| compound | space group | method | result |
|---|---|---|---|
| Sr3Mg7Au4 | C2/m, monoclinic | r2SCAN meta-GGA | E above hull 29 meV per atom; cohesive energy Ec 2.74 eV atom⁻¹; DOS at the Fermi level 0.53 per eV per atom; unrenormalized Sommerfeld coefficient γ0 17.4 mJ/(mol K²); density ρ 5.92 g/cm^3; DFT+SOC formation energy -0.532 eV atom⁻¹ |
| Ca2Mg3Zn4 | Cmce | r2SCAN meta-GGA | E above hull 61 meV per atom; cohesive energy Ec 1.84 eV atom⁻¹; DOS at the Fermi level 0.44 per eV per atom; unrenormalized Sommerfeld coefficient γ0 9.27 mJ/(mol K²); density ρ 3.54 g/cm^3 |
| Sc2NiAl8 | P4/mmm | r2SCAN meta-GGA | E above hull 4 meV per atom; cohesive energy Ec 4.27 eV atom⁻¹; DOS at the Fermi level 0.28 per eV per atom; unrenormalized Sommerfeld coefficient γ0 7.4 mJ/(mol K²); density ρ 3.35 g/cm^3 |
| SrCrFeP2 | I-4m2, tetragonal | PBEsol+DMFT | Sommerfeld coefficient γ 53.30 mJ/(mol K²) |